Simulation summary

Task: estimate the HSE06+SOC result for holes in CsH2PO2 (Pnma) (remark: The holes are so heavy that they may hop rather than move in bands, which the calculation assumes).
Answer: maximum power factor per unit relaxation time (PF/τ) at 300 K 11 ×10¹⁰ W/(m K² s)

Q: What does r²SCAN give for Ta2NdCsO7 (P4/mmm)?
A: The energy spacing of the two uppermost valence bands is 0.00 eV.